Calculated properties

Compound, Theory, Remark, Vibrational entropy at room temperature [k_B per atom], Zero-point energy (ZPE) [meV atom⁻¹]
amorphous Ta0.74Zr0.21Si0.05O2.37, r2SCAN+rVV10, a learned potential made the glass, 2.39, 72.7
amorphous silicon magnesium oxynitride (Si0.88Mg0.12O0.595N0.857), r2SCAN+rVV10, a learned potential made the glass, 1.37, 106
amorphous Hf0.64Lu0.3Ti0.06O1.85, r2SCAN+rVV10, a learned potential made the glass, 2.54, 65.3
amorphous Pb0.5Ba0.35Bi0.15O1.07, r2SCAN+rVV10, a learned potential made the glass, 4.15, 39.9
amorphous In0.57Ga0.33Al0.1Ox, r2SCAN+rVV10, a learned potential made the glass, 2.48, 66.6
amorphous In0.7Sn0.25Ge0.05O1.65, r2SCAN+rVV10, a learned potential made the glass, 2.60, 63.5
amorphous Se0.41S0.33As0.26, r2SCAN+rVV10, a learned potential made the glass, 4.65, 31.4
amorphous Ta0.76Co0.13W0.11, DFT-r2SCAN, a learned potential made the glass, 4.74, 24.5
amorphous Zr0.57Mg0.43O1.57, r2SCAN+rVV10, a learned potential made the glass, 2.16, 69.5
amorphous In72Mg28 oxide, r2SCAN+rVV10, a learned potential made the glass, 2.53, 62.3
amorphous Ni0.61Au0.22P0.17, DFT-r2SCAN, a learned potential made the glass; the alloy has partly unmixed, 4.04, 34.5
amorphous La0.92Hf0.08O1.54, r2SCAN+rVV10, a learned potential made the glass, 3.22, 48.2
amorphous zirconium aluminum hafnium oxynitride (Zr0.48Al0.31Hf0.21O1.144N0.467), r2SCAN+rVV10, a learned potential made the glass, 2.12, 74.5
amorphous Fe79B14Si4Nb2Cu1, DFT-r2SCAN, a learned potential made the glass, 3.14, 46.2
amorphous Se0.37Ge0.35As0.28, r2SCAN+rVV10, a learned potential made the glass, 4.64, 28.0
amorphous Si0.37La0.36Hf0.27O1.82, r2SCAN+rVV10, a learned potential made the glass, 2.41, 75.9
amorphous C (3.079 g/cm3), r2SCAN+rVV10, a learned potential made the glass, 0.438, 170
amorphous Hf0.5Sc0.5O1.75, r2SCAN+rVV10, a learned potential made the glass, 2.30, 68.1
amorphous Co80B20, DFT-r2SCAN, a learned potential made the glass, 3.04, 48.4
amorphous Al0.72Si0.18Ca0.1O1.54, r2SCAN+rVV10, a learned potential made the glass, 1.68, 91.3
amorphous Ti0.85Bi0.1W0.05O2, r2SCAN+rVV10, a learned potential made the glass, 2.16, 72.7
amorphous In0.7Si0.3O1.65, r2SCAN+rVV10, a learned potential made the glass, 2.39, 74.7
amorphous Se0.5Ge0.34Te0.16, r2SCAN+rVV10, a learned potential made the glass, 4.99, 26.4
amorphous aluminum hafnium oxynitride (Al0.73Hf0.27O1.251N0.256), r2SCAN+rVV10, a learned potential made the glass, 1.82, 84.6